Computed values

| formula | space group | functional | average distance d_avg from Pd to the 4 nearest atoms [Å] |
|---|---|---|---|
| Pt₂PdK₂Te₄ | Fmmm, No. 69 | HSE06 | 2.617 |